Computed values

| crystal | symmetry | theory | remark | result |
|---|---|---|---|---|
| Sm2CoGa8 | P4/mmm | r2SCAN | - | bulk elastic modulus 83 GPa |
| ordered Rb₀.₅Li₀.₅Br | No. 63 | r2SCAN+rVV10 | - | DOS effective mass md* of the conduction band 0.38 m_0; conduction band effective density of states Nc at 300 K 5.9e+18 cm⁻³; energy of the next conduction band above the lowest one 1.54 eV; mh* 1.4 m_0; DOS effective mass m*_DOS (holes) 6.1 m_0; valence band effective density of states Nv at 300 K 3.8e+20 cm⁻³ |
| HoPt3 | Pm-3m | r2SCAN | 4f levels left out | calculated band gap 0.0 eV |
| NaCr₃V₂Se₈ | No. 12 | r2SCAN | - | DOS effective mass md* of the conduction band 0.78 m_0; conduction band effective density of states Nc at 300 K 1.7e+19 cm⁻³; gap to the next-higher conduction band in the same spin channel 0.20 eV; absolute energy difference between the majority- and minority-spin conduction band edges 0.62 eV; mh* 1.7 m_0; DOS effective mass m*_DOS (holes) 2.6 m_0 |